DFT results

compound; symmetry; theory; unit-cell volume [Å³]; number of atoms in the cell; volume per atom [Å³]
monoclinic Cr3Nb5Se20; No. 6; r2SCAN+rVV10; 616.0; 28; 22.00